Simulation summary

According to r2SCAN, Sc4Pd2PtAu (R-3m) has an E_hull of 3 meV atom⁻¹, an atomization energy per atom of 5.18 eV per atom, a DOS(E_F) of 0.55 per eV per atom, a bare Sommerfeld coefficient of 10.32 mJ/(mol K²), a density ρ of 8.95 g/cc and a formation enthalpy with spin-orbit coupling of -1.009 eV per atom.
According to r2SCAN, tetragonal Sb2ZnZr5 (I4/mcm) has an E_hull of 0.0 meV atom⁻¹, an atomization energy per atom of 5.05 eV per atom, a DOS(E_F) of 0.60 per eV per atom, a bare Sommerfeld coefficient of 11.36 mJ/(mol K²), a density ρ of 7.43 g/cc and a formation enthalpy with spin-orbit coupling of -0.673 eV per atom.
At the r2SCAN+rVV10 level, La4GeAsI2 (P2/m) shows an E_hull of 1 meV atom⁻¹, an atomization energy per atom of 4.85 eV per atom, a DOS(E_F) of 0.49 per eV per atom, a bare Sommerfeld coefficient of 9.28 mJ/(mol K²), a density ρ of 6.10 g/cc and a formation enthalpy with spin-orbit coupling of -1.471 eV per atom.
At the r2SCAN level, YGeSe (P4/nmm) shows an E_hull of 109 meV atom⁻¹, an atomization energy per atom of 4.87 eV per atom, a DOS(E_F) of 0.30 per eV per atom, a bare Sommerfeld coefficient of 2.10 mJ/(mol K²) and a density ρ of 5.90 g/cc.
According to r2SCAN, monoclinic AgAuLa2Rh (P2_1/m) has an E_hull of 33 meV atom⁻¹, an atomization energy per atom of 4.59 eV per atom, a DOS(E_F) of 0.73 per eV per atom, a bare Sommerfeld coefficient of 8.60 mJ/(mol K²), a density ρ of 9.27 g/cc and a formation enthalpy with spin-orbit coupling of -0.676 eV per atom.
According to r2SCAN, VCr3Pd12 (P4/mmm) has an E_hull of 0.0 meV atom⁻¹, an atomization energy per atom of 4.22 eV per atom, a DOS(E_F) of 1.13 per eV per atom, a bare Sommerfeld coefficient of 42.7 mJ/(mol K²) and a density ρ of 10.46 g/cc.
According to r2SCAN, orthorhombic SrY5Zn6 (Cmmm) has an E_hull of 44 meV atom⁻¹, an atomization energy per atom of 2.93 eV per atom, a DOS(E_F) of 0.73 per eV per atom, a bare Sommerfeld coefficient of 20.5 mJ/(mol K²) and a density ρ of 5.44 g/cc.
According to r2SCAN+rVV10, Sr6BiSe4 (Cmcm) has an E_hull of 44 meV atom⁻¹, an atomization energy per atom of 4.23 eV per atom, a DOS(E_F) of 0.03 per eV per atom, a bare Sommerfeld coefficient of 0.7 mJ/(mol K²), a density ρ of 4.76 g/cc and a formation enthalpy with spin-orbit coupling of -1.952 eV per atom.
At the r2SCAN level, Sr5In4Ga (P4/mmm) shows an E_hull of 45 meV atom⁻¹, an atomization energy per atom of 2.65 eV per atom, a DOS(E_F) of 0.51 per eV per atom, a bare Sommerfeld coefficient of 12.0 mJ/(mol K²) and a density ρ of 4.94 g/cc.
At the r2SCAN level, trigonal Hf2O9ScSr3 (P-3m1) shows an E_hull of 84 meV atom⁻¹, an atomization energy per atom of 6.59 eV per atom, a DOS(E_F) of 0.32 per eV per atom, a bare Sommerfeld coefficient of 11.4 mJ/(mol K²), a density ρ of 6.42 g/cc and a formation enthalpy with spin-orbit coupling of -3.410 eV per atom.
At the r2SCAN level, tetragonal MgScSn2 (P4/mmm) shows an E_hull of 62 meV atom⁻¹, an atomization energy per atom of 3.45 eV per atom, a DOS(E_F) of 0.54 per eV per atom, a bare Sommerfeld coefficient of 5.08 mJ/(mol K²), a density ρ of 5.61 g/cc and a formation enthalpy with spin-orbit coupling of -0.387 eV per atom.
According to r2SCAN, tetragonal AsPd5Pt (P4/mmm) has an E_hull of 17 meV atom⁻¹, an atomization energy per atom of 4.37 eV per atom, a DOS(E_F) of 0.55 per eV per atom, a bare Sommerfeld coefficient of 9.03 mJ/(mol K²), a density ρ of 12.17 g/cc and a formation enthalpy with spin-orbit coupling of -0.214 eV per atom.
According to r2SCAN, tetragonal B2Fe5SiTi2 (P4/mbm) has an E_hull of 154 meV atom⁻¹, an atomization energy per atom of 5.37 eV per atom, a DOS(E_F) of 0.32 per eV per atom, a bare Sommerfeld coefficient of 7.6 mJ/(mol K²) and a density ρ of 6.92 g/cc.
At the r2SCAN level, orthorhombic PdRhTe (Pnma) shows an E_hull of 20 meV atom⁻¹, an atomization energy per atom of 4.24 eV per atom, a DOS(E_F) of 0.53 per eV per atom, a bare Sommerfeld coefficient of 3.72 mJ/(mol K²), a density ρ of 10.23 g/cc and a formation enthalpy with spin-orbit coupling of -0.285 eV per atom.
At the r2SCAN level, Ba6Zn2In (Immm) shows an E_hull of 33 meV atom⁻¹, an atomization energy per atom of 2.17 eV per atom, a DOS(E_F) of 0.67 per eV per atom, a bare Sommerfeld coefficient of 14.31 mJ/(mol K²) and a density ρ of 4.41 g/cc.
According to r2SCAN, SrPdSn6 (Amm2) has an E_hull of 143 meV atom⁻¹, an atomization energy per atom of 3.41 eV per atom, a DOS(E_F) of 0.43 per eV per atom, a bare Sommerfeld coefficient of 8.16 mJ/(mol K²), a density ρ of 7.00 g/cc and a formation enthalpy with spin-orbit coupling of -0.223 eV per atom.
According to r2SCAN, orthorhombic Ba5Ca7 (Pmm2) has an E_hull of 22 meV atom⁻¹, an atomization energy per atom of 2.04 eV per atom, a DOS(E_F) of 0.89 per eV per atom, a bare Sommerfeld coefficient of 25.2 mJ/(mol K²) and a density ρ of 2.54 g/cc.
According to r2SCAN, tetragonal Au3InMg4Sr2 (P-4m2) has an E_hull of 82 meV atom⁻¹, an atomization energy per atom of 2.84 eV per atom, a DOS(E_F) of 0.52 per eV per atom, a bare Sommerfeld coefficient of 12.2 mJ/(mol K²), a density ρ of 6.61 g/cc and a formation enthalpy with spin-orbit coupling of -0.544 eV per atom.
At the r2SCAN level, orthorhombic Al5Pt3Zr2 (Cmc2_1) shows an E_hull of 14 meV atom⁻¹, an atomization energy per atom of 5.68 eV per atom, a DOS(E_F) of 0.37 per eV per atom, a bare Sommerfeld coefficient of 8.6 mJ/(mol K²), a density ρ of 8.86 g/cc and a formation enthalpy with spin-orbit coupling of -1.039 eV per atom.
At the r2SCAN level, tetragonal AlAsHf4 (I422) shows an E_hull of 0.0 meV atom⁻¹, an atomization energy per atom of 6.00 eV per atom, a DOS(E_F) of 0.33 per eV per atom, a bare Sommerfeld coefficient of 4.68 mJ/(mol K²), a density ρ of 11.64 g/cc and a formation enthalpy with spin-orbit coupling of -0.681 eV per atom.
At the r2SCAN level, monoclinic Nb4S2Se2Ta (C2/m) shows an E_hull of 40 meV atom⁻¹, an atomization energy per atom of 5.85 eV per atom, a DOS(E_F) of 0.45 per eV per atom, a bare Sommerfeld coefficient of 9.54 mJ/(mol K²), a density ρ of 7.93 g/cc and a formation enthalpy with spin-orbit coupling of -0.886 eV per atom.
At the r2SCAN level, Sc2In3 (Fdd2) shows an E_hull of 50 meV atom⁻¹, an atomization energy per atom of 3.50 eV per atom, a DOS(E_F) of 0.68 per eV per atom, a bare Sommerfeld coefficient of 8.00 mJ/(mol K²) and a density ρ of 6.29 g/cc.
At the r2SCAN level, Mn3Ni4Ga (I4/mmm) shows an E_hull of 17 meV atom⁻¹, an atomization energy per atom of 4.22 eV per atom, a DOS(E_F) of 0.38 per eV per atom, a bare Sommerfeld coefficient of 7.20 mJ/(mol K²) and a density ρ of 7.97 g/cc.
At the r2SCAN level, rhombohedral CuRh4Ti3 (R-3m) shows an E_hull of 0.0 meV atom⁻¹, an atomization energy per atom of 5.72 eV per atom, a DOS(E_F) of 0.64 per eV per atom, a bare Sommerfeld coefficient of 12.08 mJ/(mol K²) and a density ρ of 9.08 g/cc.
According to r2SCAN, orthorhombic NbSi (Cmcm) has an E_hull of 41 meV atom⁻¹, an atomization energy per atom of 6.16 eV per atom, a DOS(E_F) of 0.51 per eV per atom, a bare Sommerfeld coefficient of 2.42 mJ/(mol K²) and a density ρ of 6.55 g/cc.
At the r2SCAN level, tetragonal CoHf5Ru4 (P4/mmm) shows an E_hull of 12 meV atom⁻¹, an atomization energy per atom of 6.93 eV per atom, a DOS(E_F) of 0.31 per eV per atom, a bare Sommerfeld coefficient of 7.4 mJ/(mol K²), a density ρ of 13.49 g/cc and a formation enthalpy with spin-orbit coupling of -0.771 eV per atom.
According to r2SCAN, tetragonal CuRh5Sc2Si2 (P4/mbm) has an E_hull of 48 meV atom⁻¹, an atomization energy per atom of 5.74 eV per atom, a DOS(E_F) of 0.36 per eV per atom, a bare Sommerfeld coefficient of 8.5 mJ/(mol K²) and a density ρ of 8.18 g/cc.
According to r2SCAN, rhombohedral Ir2NiV (R-3m) has an E_hull of 14 meV atom⁻¹, an atomization energy per atom of 6.32 eV per atom, a DOS(E_F) of 0.59 per eV per atom, a bare Sommerfeld coefficient of 5.56 mJ/(mol K²), a density ρ of 15.71 g/cc and a formation enthalpy with spin-orbit coupling of -0.431 eV per atom.
At the r2SCAN level, TiRh3Zn2 (Cmmm) shows an E_hull of 0.0 meV atom⁻¹, an atomization energy per atom of 4.73 eV per atom, a DOS(E_F) of 0.27 per eV per atom, a bare Sommerfeld coefficient of 3.78 mJ/(mol K²) and a density ρ of 9.88 g/cc.
At the r2SCAN level, monoclinic AlEu2NaP3 (C2/m) shows an E_hull of 0.0 meV atom⁻¹, an atomization energy per atom of 3.84 eV per atom, a DOS(E_F) of 0.34 per eV per atom, a bare Sommerfeld coefficient of 5.60 mJ/(mol K²) and a density ρ of 4.67 g/cc.
At the r2SCAN level, hexagonal Ti5Y (P-62m) shows an E_hull of 146 meV atom⁻¹, an atomization energy per atom of 4.44 eV per atom, a DOS(E_F) of 0.90 per eV per atom, a bare Sommerfeld coefficient of 12.66 mJ/(mol K²) and a density ρ of 4.61 g/cc.
According to r2SCAN, cubic Cr4PdRh (F-43m) has an E_hull of 327 meV atom⁻¹, an atomization energy per atom of 3.69 eV per atom, a DOS(E_F) of 0.81 per eV per atom, a bare Sommerfeld coefficient of 11.52 mJ/(mol K²) and a density ρ of 8.48 g/cc.